{"compound": "ordered Hg0.5Cd0.5Se", "space_group": "R3m, rhombohedral", "method": "rev-vdW-DF2", "conventional cell volume (hexagonal axes) [Å³]": 725.5, "number of atoms in the cell": 24}
{"compound": "FeMnBO4", "space_group": "Pnma, orthorhombic", "method": "PBE+U", "conventional cell volume (Z = 4) [Å³]": 294.3, "volume per atom [Å³]": 10.51}
{"compound": "Sb2Te3 (diantimony tritelluride)", "space_group": "Cmcm, orthorhombic", "method": "rev-vdW-DF2", "conventional cell volume [Å³]": 603.8, "number of formula units Z": 4}
{"compound": "LiBiO3 (lithium bismuthate)", "space_group": "R-3c, rhombohedral", "method": "WC", "conventional cell volume (hexagonal axes) [Å³]": 362.6, "number of atoms in the cell": 30}
{"compound": "TaCr2", "space_group": "Fd-3m", "method": "DFT (PBEsol)", "conventional cell volume [Å³]": 322.4, "number of formula units Z": 8}
{"compound": "InBiTe2", "space_group": "R-3m, rhombohedral", "method": "r2SCAN+rVV10", "conventional cell volume (hexagonal axes) [Å³]": 395.2, "number of atoms in the cell": 12}
{"compound": "Ti2CN", "space_group": "P-6m2, hexagonal", "method": "PET-OMat-S (machine-learned potential)", "conventional cell volume (Z = 1) [Å³]": 46.80, "volume per atom [Å³]": 11.70}
{"compound": "Al2B2As3Sb", "space_group": "P1, triclinic", "method": "DFT (PBEsol)", "conventional cell volume (8 atoms) [Å³]": 152.6}
{"compound": "Ru6Mo2CrSi3", "space_group": "Immm, orthorhombic", "method": "HSE06 hybrid DFT", "remark": "doubtful: the cell isn't fully relaxed", "conventional cell volume [Å³]": 321.0, "number of atoms in the cell": 24, "volume per atom [Å³]": 13.37}
{"compound": "SnGe2SiO8", "space_group": "Pm", "method": "DFT (PBEsol)", "conventional cell volume [Å³]": 116.2, "number of atoms in the cell": 12}
{"compound": "Nd2Te3", "space_group": "Pnma", "method": "HSE06 hybrid DFT", "conventional cell volume (Z = 4) [Å³]": 653.0}
{"compound": "UCe2O6", "space_group": "P-3m1, trigonal", "method": "r2SCAN+U", "conventional cell volume [Å³]": 122.7, "number of atoms in the cell": 9}
{"compound": "Ca4As2ClBr", "space_group": "P2/m, monoclinic", "method": "r2SCAN+rVV10+SOC", "conventional cell volume [Å³]": 216.1, "number of formula units Z": 1}
{"compound": "W2TaCu", "space_group": "P4mm, tetragonal", "method": "DFT (PBEsol)", "conventional cell volume (4 atoms) [Å³]": 60.59, "volume per atom [Å³]": 15.15}
{"compound": "CsLuS2", "space_group": "P63/mmc", "method": "r2SCAN meta-GGA", "conventional cell volume [Å³]": 222.0, "number of formula units Z": 2}
{"compound": "Pt2SeS", "space_group": "Fmmm, orthorhombic", "method": "PET-MAD-S 1.6 (machine-learned potential)", "conventional cell volume [Å³]": 645.1, "number of formula units Z": 8}
{"compound": "GaIn2Te3", "space_group": "C2/m, monoclinic", "method": "DFT-LDA", "conventional cell volume (24 atoms) [Å³]": 653.9}
{"compound": "SnInSe", "space_group": "R-3m, rhombohedral", "method": "r2SCAN+rVV10", "conventional cell volume (hexagonal axes) [Å³]": 568.6, "number of formula units Z": 6}
{"compound": "GeNb2GaSb2", "space_group": "P-4m2, tetragonal", "method": "PET-OMat-S (machine-learned potential)", "conventional cell volume [Å³]": 116.9, "number of atoms in the cell": 6}
{"compound": "Zr3MnK2S8", "space_group": "R3m, rhombohedral", "method": "r2SCAN+rVV10", "conventional cell volume (hexagonal axes, Z = 3) [Å³]": 1119}
{"compound": "BaTe2O6", "space_group": "Cmcm, orthorhombic", "method": "r2SCAN+rVV10", "conventional cell volume (36 atoms) [Å³]": 521.3, "volume per atom [Å³]": 14.48}
{"compound": "LiIr2Sn2Ge2", "space_group": "Cmce", "method": "r2SCAN meta-GGA", "conventional cell volume [Å³]": 951.4, "number of atoms in the cell": 56, "volume per atom [Å³]": 16.99}
{"compound": "SrIn2O4 (strontium indium oxide)", "space_group": "Ama2, orthorhombic", "method": "SevenNet-0 (machine-learned potential)", "conventional cell volume (28 atoms) [Å³]": 512.7}
{"compound": "Au2P3", "space_group": "C2/m, monoclinic", "method": "r2SCAN meta-GGA", "conventional cell volume (Z = 4) [Å³]": 384.2}
{"compound": "MgSc2O4", "space_group": "Cmce", "method": "HSE06 hybrid DFT", "conventional cell volume [Å³]": 322.1, "number of formula units Z": 4}
{"compound": "Pd6In3Tl2Ga", "space_group": "Cmmm", "method": "HSE12s", "conventional cell volume (24 atoms) [Å³]": 421.4}
{"compound": "monoclinic cobalt monogermanide", "space_group": "C2/m, monoclinic", "method": "DFT (PBEsol)", "conventional cell volume [Å³]": 205.2, "number of atoms in the cell": 16}
{"compound": "ordered Ba0.5Sr1.5Ca2Bi2S", "space_group": "Amm2, orthorhombic", "method": "r2SCAN meta-GGA", "conventional cell volume (28 atoms) [Å³]": 972.7, "volume per atom [Å³]": 34.74}
{"compound": "N (elemental nitrogen)", "space_group": "Pa-3, cubic", "method": "r2SCAN+rVV10", "conventional cell volume [Å³]": 157.1, "number of atoms in the cell": 8}
{"compound": "CsSrCl3", "space_group": "P4/mbm", "method": "HSE06 hybrid DFT", "conventional cell volume (Z = 2) [Å³]": 360.6}
{"compound": "Ir3Gd2Ge5", "space_group": "Ibam, orthorhombic", "method": "r2SCAN meta-GGA", "conventional cell volume [Å³]": 723.2, "number of atoms in the cell": 40}
{"compound": "CdSiO3 (cadmium metasilicate)", "space_group": "Ibam, orthorhombic", "method": "MACE-MPA-0 (machine-learned potential)", "conventional cell volume [Å³]": 580.0, "number of atoms in the cell": 40, "volume per atom [Å³]": 14.50}